Within r2SCAN, Hg<sub>2</sub>CuLa [#63] (remark: doubtful: the result may have an error that comes from the set-up or the analysis) is found to have a mean distance from Hg to its 10 nearest neighbours of 3.083 Å.